At the r2SCAN level, Ca3MgNi8O16 (Pm) shows a magnetic moment of 8.00 μB per formula unit.
At the r2SCAN+rVV10 level, Cl6NaPuTl (P-31c) shows a magnetic moment of 4.00 μB per formula unit.